First-principles data

[Boltzmann equation in r²SCAN+rVV10] MgZn2S3 (Imm2), temperature: 300: mean phonon thermal conductivity κph at 300 K calculated using r2SCAN with van der Waals corrections = 17.8 W/m·K, κ_lat along the lowest-conductivity axis (T = 300 K, BTE, r²SCAN) = 16.33 W/m·K, r2SCAN Boltzmann-transport lattice thermal conductivity anisotropy (highest/lowest direction) at 300 K = 1.22, average frequency-normalised phonon linewidth at 300 K (Boltzmann transport, r2SCAN) = 1.37 %, relative coherence contribution to the lattice thermal conductivity at 300 K (BTE, r2SCAN) = 0.70 %
[r²SCAN] tetragonal LaW2Ge2C (P4/mmm, tetragonal): ΔHf = -0.34 eV/atom
[MACE-MPA-0 (machine-learned potential)] trigonal Mg4Ta2O9 (P-3, trigonal) (remark: doubtful): Hill shear modulus = 55.74 GPa, modulus of elasticity (Hill average) = 143.5 GPa, relative energy taking the P-3c1 atomic ordering with 50% unlike-species pairs as zero = 191.0 meV atom⁻¹, Poisson's ratio from the Hill-averaged bulk and shear moduli = 0.287, longitudinal wave velocity of the polycrystalline aggregate = 5.697 km/s, transverse acoustic velocity vT in polycrystalline form = 3.111 km/s
[r²SCAN+U] monoclinic Zn2Ni3O8 (C2/m, monoclinic), at 300 K: κL along a in a single 100 nm grain = 5.7 W/m·K, lattice thermal conductivity along the b axis within a single 100 nm grain = 9.7 W/m·K, κL along c in a single 100 nm grain = 11 W/m·K
[MACE-MPA-0 (machine-learned potential)] trigonal ordered K0.5Na0.5AuTe (P-3m1, trigonal): volume = 30.7 Å³/atom
[r²SCAN] rhombohedral CaSbO3 (R3, rhombohedral): electron effective mass for density of states calculations = 1.0 m_0, effective conduction band density of states (300 K) = 2.5e+19 per cm³, splitting between the lowest and second-lowest conduction bands = 1.37 eV, hole eff. mass = 7.0 m_0, hole DOS mass mdh = 16 m_0, effective valence band density of states (300 K) = 1.6e+21 per cm³
[r²SCAN] tetragonal TlCu2MnS4 (I-42m, tetragonal): spectral reflectance R(λ) at 450 nm = 26 %, spectral reflectance R(λ) at 550 nm = 25 %, spectral reflectance R(λ) at 633 nm = 25 %, spectral reflectance R(λ) at 650 nm = 25 %
[r²SCAN] Ba2PbYbO6 (P-1): magnetization M = 0.00 μ_B/atom
[rev-vdW-DF2] hexagonal Mo3VS8 (P-6m2, hexagonal), +1.5% biaxial strain in the (0001) plane: strain along the (0001) plane normal = -0.640 %
[r²SCAN+rVV10] orthorhombic Bi2In3S7 (Cmc2_1, orthorhombic), at 300 K: cubic force at classical thermal amplitudes (% of harmonic) = 23, four-phonon share of heat-carrying phonon scattering in per cent = 8, percentage contribution of tunneling to thermal conductivity = 41
[GGA-PBEsol] MgCdZn2Te4 (P3m1): lowest Γ-point phonon frequency excluding acoustic modes (imaginary reported as negative) = 26.19 cm^-1
[r²SCAN] tetragonal Zr4N2O5 (I4cm, tetragonal), +1% biaxial strain in the (110) plane (remark: without LO-TO splitting): highest-frequency Γ mode without LO–TO splitting = 753 cm^-1
[PET-OMAD-S (machine-learned potential)] CdHgSTe (Cm), +3.6% shear strain between [010] and [001]: E_strained − E_unstrained = 1.734 meV atom⁻¹, stress in shear = 0.528 GPa
[r²SCAN+rVV10 shifted to the HSE06 gap] monoclinic CsRbInCl3 (C2/m, monoclinic): refractive index in the long-wavelength limit = 1.82, electronic contribution to the dielectric constant = 3.32, n(589 nm) = 1.93, birefringence in the long-wavelength limit = 0.102, double refraction for 589 nm light = 0.244, energy at which direct absorption first reaches 1 per micrometre = 2.67 eV
[r²SCAN] orthorhombic Ca2PN3 (Cmce, orthorhombic): centre wavenumber of the strongest Raman band = 449 cm^-1, percent area of the most intense Raman band = 12, absolute Raman scattering efficiency of the strongest line = 44 ×10⁻⁹ per cm per sr, total Raman scattering efficiency S = 360 ×10⁻⁹ per cm per sr, ⟨ε∞⟩ = 4.77
[r²SCAN+U] hexagonal titanium(II) oxide (TiO) (P-62m, hexagonal): ΔHf = -2.61 eV/atom [experimental value: TiO (phase not stated): formation enthalpy = -124.1 kcal/mol (298 K)]
[r²SCAN+rVV10] triclinic C6H18B10O2 (P-1, triclinic): CBM effective mass = 6.30 m_0
[r²SCAN shifted to the HSE06 gap] Eu(SCN)2 (C2/c): refractive index in the long-wavelength limit = 2.00, electronic contribution to the dielectric constant = 4.00, n(589 nm) = 2.09, birefringence in the long-wavelength limit = 0.441, double refraction for 589 nm light = 0.489, Abbe number Vd = 11
[r²SCAN] Sc4CoRh2 (R-3m): nearest-neighbour Sc–Rh distance = 2.71 Å, nearest-neighbour Sc–Co distance = 2.74 Å
[r²SCAN] monoclinic Ca2AgGa2 (C2/m, monoclinic): unscreened Drude ħω_p = 3.08 eV, minimum principal-axis bare plasma energy ħω_p,min = 2.38 eV, position of the lowest plasmon resonance = 11.99 eV, LSPR quality factor −ε′/ε″ (λ = 633 nm) = 0.49, solar-weighted absorptance of an optically thick sample = 39 %, visible light transmittance of a 10 nm film = 31 %
[HSE] triclinic C14H8Br6 (P-1, triclinic): calculated direct band gap = 3.26 eV, calculated band gap with SOC = 3.20 eV
[r²SCAN] BaReH9 (Cmcm): centroid of the Ba-projected phonon DOS = 77 cm^-1, centroid of the Re-projected phonon DOS = 126 cm^-1, centroid of the H-projected phonon DOS = 1159 cm^-1
[r²SCAN+rVV10 with HSE06 band edges] In7AlP8 (F-43m), O on P's site, site 16e at 0.88 0.88 0.88: full width at half maximum of the emission band at 300 K for hole capture at charge 0 = 0.19 eV
[r²SCAN+rVV10] P63/mmc Pt2Si3(10-10) on Pnma Sb2Se3(100): shortest distance across the interface = 2.31 Å, interface dipole potential = 0.41 eV
[r²SCAN] Y2ScAu6 (C2/m): CIELAB lightness L* = 75, a* (CIELAB colour) = 1, colour coordinate b* = 7, CIELAB chroma = 7
[r²SCAN] Cs2KAlH6 (Fm-3m): electron effective mass for density of states calculations = 0.39 m_0, effective conduction band density of states (300 K) = 6.1e+18 per cm³, splitting between the lowest and second-lowest conduction bands = 2.91 eV, hole eff. mass = 6.8 m_0, hole DOS mass mdh = 22 m_0, effective valence band density of states (300 K) = 2.6e+21 per cm³
[r²SCAN with HSE06 band edges] monoclinic ordered MgSiAs1.5P0.5 (C2, monoclinic), Nb_Si: number of unpaired electrons in the +1 charge state = 0.00, number of unpaired electrons in the 0 charge state = 1, number of unpaired electrons in the -1 charge state = 2
[r²SCAN] BaRh4As2 (P42/mnm): N_5d(EF) of Ba in states/(eV·Ba atom) = 0.24, N_4d(EF) of Rh in states/(eV·Rh atom) = 0.92, N_4s(EF) of As in states/(eV·As atom) = 0.046, N_4p(EF) of As in states/(eV·As atom) = 0.29
[r²SCAN+rVV10] Au2BiSb (Pmmn) (remark: metallic, and in good metals electrons carry most of the heat): ratio of bulk modulus to shear modulus = 4.56, longitudinal sound velocity vL = 3.16 km/s, transverse speed of sound = 1.30 km/s, mean acoustic wave velocity = 1.47 km/s, Debye characteristic temperature = 152 K, minimum lattice thermal conductivity κ_min = 0.38 W/m·K
[HSE] tetragonal Nb2Rh2GaSb (I-42d, tetragonal), (101)-oriented surface, terminated by half a plane of Rh, with NbSb, Rh and NbGa beneath, from the bulk band edges: surface ionization potential = 4.52 eV
[EAM (force field)] tetragonal TiCoCu (I4mm, tetragonal), at 2.5 GPa (remark: doubtful: it relaxed to a cell whose proportions differ from the given one's by over 8%): volume = 13.2 Å³/atom
[r²SCAN] monoclinic K2Cu4Am4S9 (C2/m, monoclinic): EF-referenced center of mass of the occupied Am 5f partial DOS = -0.75 eV, S 3p orbital occupancy per atom = 4.7, EF-referenced center of mass of the occupied S 3p partial DOS = -3.32 eV